| Compound | Symmetry | Theory | Result |
|---|---|---|---|
| HfZrTi2W8 | P3m1 | PET-MAD-S 1.6 (machine-learned potential) | unit cell volume 212.9 Å³; number of atoms in the cell 12 |
| tetragonal Ti$_{2}$TaRu$_{3}$ | P4/mmm, no. 123 | PBEsol | volume of the unit cell 87.35 Å³; number of atoms in the cell 6 |
| Mg3Ag4Ga | R-3m | r²SCAN | conventional cell volume (hexagonal axes) 419.8 Å³; number of formula units Z 3; volume per atom 17.49 Å³ |
| Ta6Pt7 | R-3m | HSEsol | unit-cell volume (hexagonal axes, 39 atoms) 629.1 Å³ |